First-principles data

Calculations on orthorhombic indium (Fmmm) with DFT-r2SCAN yield a L* value of 94, a CIE a* of 1, a b* (CIELAB color) of -2 and a CIELAB chroma C* of 2.

Calculations on tetragonal Y$_{2}$Pt$_{4}$Ge$_{3}$Sb (P-4m2) with DFT-r2SCAN yield a L* value of 75, a CIE a* of -2, a b* (CIELAB color) of 9 and a CIELAB chroma C* of 9.